First-principles data

DFT-r2SCAN predicts that Zn3BN3 (P3) has a total magnetic moment per formula unit of 0.00 μB.
DFT-r2SCAN predicts that KCuFe2S4 (Cc) has a total magnetic moment of 0.00 μB per formula unit.
DFT-HSE06 gives MnPt5 (Cmmm) a total spin moment per formula unit of 5.93 μB.
vdW-DF3-opt2 predicts that Lu2OsI2 (R-3m) has a total spin moment per formula unit of 0.00 μB.